Calculated properties

compound & space group & case & theory & remark & result \\
\hline
crystalline Nb3TaC4 deposited on a-HfSiO4, with 7 O/nm² at the interface & - & - & DFT (r2SCAN) & a learned potential made the glass & work function of the parted electrode 5.111 eV \\
Ba2GeS10Sb4 & #135 & antimony on the germanium site (SbGe), optimal growth conditions for forming the defect & r2SCAN+rVV10 with HSE06 band edges & - & formation energy with Fermi level at valence band top (charge +1) -0.20 eV; formation energy with Fermi level at valence band top (charge 0) 1.13 eV; formation energy with Fermi level at valence band top (charge -1) 2.18 eV \\